Formula & Space group & Theory & Remark & Total spin moment per formula unit [μB] \\
\hline
Bi1 Cl6 Cs2 Li1 & Fm-3m & r²SCAN+rVV10 & - & 0.00 \\
MgPH & Ama2 & HSEsol & - & 0.00 \\
Pd1 Sb3 & Im-3 & r2SCAN & - & 0.00 \\
Be1 Eu1 O5 Sb1 & C2/c & r2SCAN & the magnetic order is undecided & 6.0 \\
Co1 Cu1 O1 Pd2 & P4/mmm & PBEsol+SOC & another spin order may be lower & 1.46 \\
ZnTiWO6 & R3 & r2SCAN & - & 0.00 \\
Mn3 Pd12 V1 & P4/mmm & PBEsol & - & 13.16 \\
Fe1 Ni6 Sb1 & P4/mmm & PBEsol & other calculations of this phase find no net moment & 5.19 \\
Ag1 Na1 O2 & C2/m & HSE06 & - & 0.00 \\
Cr4 Li1 N5 & P-1 & r2SCAN & - & 1.53 \\
C3 Cr5 & R-3m & r2SCAN & - & 0.00 \\
C1 Cu1 Fe1 Sc2 & P4/mmm & r2SCAN & - & 0.00 \\
Be1 La2 O4 & Pnma & r2SCAN & - & 0.00 \\
B1 C1 Lu1 Ni1 & P4/nmm & r2SCAN & - & 0.00 \\
Cs1 Mo1 Na1 O4 & Pna2$_1$ & r²SCANh & - & 0.00 \\
Bi3 Rh1 & Pnma & r²SCAN+rVV10 & - & 0.00 \\
PtTe2 & P-3m1 & rev-vdW-DF2 & - & 0.00 \\
Mo1 Te4 Ti2 & P2$_1$/m & r2SCAN & the magnetic order is undecided & 0.00 \\
yttrium indium oxide & R-3 & r2SCAN & - & 0.00 \\
Co3 Hf2 Zr1 & P4/mmm & HSEsol & doubtful & 2.90 \\
Fe1 Mo2 Ti8 & C2/m & r2SCAN & - & 3.33 \\
Tl2SrMnCl6 & R-3 & r²SCAN+U+rVV10 & - & 0.00 \\
Be1 Mg2 N6 Si3 & P1 & r2SCAN & - & 0.00 \\
Ac2 Cs1 Cu1 Se4 & P2$_1$/m & r²SCAN+rVV10 & - & 0.00 \\
Ir5 Mn2 Ru1 V4 & I4/mmm & PBEsol & another spin order may be lower & 7.00 \\
Fe2 K1 Rb1 Se4 & C2 & r2SCAN & - & 0.00 \\
Ba1 P2 Sr1 Zn1 & Cmc2$_1$ & r²SCAN+rVV10 & - & 0.00 \\
C1 Cr1 N1 Ti1 & P4/mmm & PBEsol & not the ground state & 1.96 \\
Cu2 Fe1 Pd3 & P4/mmm & r2SCAN & - & 3.96 \\
Pt1 Re1 Rh1 & Imm2 & r2SCAN & - & 0.00 \\
Tb3Fe5O12 & Ia-3d & BLYP & 4f moments left out & 5.0 \\
Ca2 Np1 O6 V1 & P2$_1$/c & r²SCAN+U & - & 4.0 \\